Within hybrid DFT (HSE06), orthorhombic Tl₂Au₄S₃ in Pmmn, #59 is found to have a ΔHf of -0.27 eV/atom.
KCaOsO4 in P4/nmm was studied in DFT (r2SCAN), where its ΔHf equals -1.95 eV/atom.
Na5Au(CO3)3 in P-1 was studied in DFT (r2SCAN), where its ΔHf equals -1.65 eV/atom.
Within DFT (r2SCAN), Ag2BeF4 in P-42m is found to have a ΔHf of -2.10 eV/atom.
UOs2 in Fd-3m was studied in DFT (r2SCAN), where its ΔHf equals -0.14 eV/atom.
Cs4Cl3F in Pm-3m was studied in DFT (PBEsol), where its ΔHf equals -2.12 eV/atom.
tetragonal TiCoBe₃ in P4/mmm, #123 was studied in DFT (r2SCAN), where its ΔHf equals -0.13 eV/atom.
monoclinic CsAgAu₂S₂ in C2/m, #12 was studied in r2SCAN+rVV10, where its ΔHf equals -0.52 eV/atom.
Within r2SCAN+rVV10, trigonal BiBO₃ in P3₂, #145 is found to have a ΔHf of -1.99 eV/atom.
Within DFT (r2SCAN), orthorhombic SrPdAl₂ in Cmcm, #63 is found to have a ΔHf of -0.66 eV/atom.
rhombohedral MnRuF₆ in R-3, #148 was studied in r2SCAN+U, where its ΔHf equals -2.38 eV/atom.
Within DFT (r2SCAN), CdIn2O4 in Imma is found to have a ΔHf of -1.62 eV/atom.
rhombohedral Rb₂KYF₆ in R-3, #148 was studied in DFT (r2SCAN), where its ΔHf equals -3.58 eV/atom.
Within DFT (r2SCAN), MoF3 in Pnma is found to have a ΔHf of -2.58 eV/atom.
Within DFT (PBEsol), tetragonal AlPSe₄ in I-4, #82 is found to have a ΔHf of -0.35 eV/atom.
tetragonal CeTiO₄ in I4₁/amd, #141 was studied in r2SCAN+rVV10, where its ΔHf equals -3.48 eV/atom.
Within optB86b-vdW, rhombohedral RbPd₂Se₃ in R-3m, #166 is found to have a ΔHf of -0.60 eV/atom.
trigonal TiSiC₂ in P3m1, #156 was studied in PET-OMAD-S (machine-learned potential), where its ΔHf equals -0.10 eV/atom.
Within DFT (PBEsol), trigonal NaCa₂Rh₂H₉ in P-3m1, #164 is found to have a ΔHf of -0.52 eV/atom.
monoclinic KCr₅S₈ in C2/m, #12 was studied in DFT (PBE), where its ΔHf equals -0.83 eV/atom.
huntite-type YCr₃(BO₃)₄ was studied in DFT (PBE), where its ΔHf equals -2.39 eV/atom.
Within PET-OMAD-S (machine-learned potential), TiTa2Al in P4/mmm is found to have a ΔHf of -0.05 eV/atom.
Within DFT (r2SCAN), hexagonal TaVC₂ in P-6m2, #187 is found to have a ΔHf of -0.21 eV/atom.
trigonal PtTeSe in P3m1, #156 was studied in rev-vdW-DF2, where its ΔHf equals -0.37 eV/atom.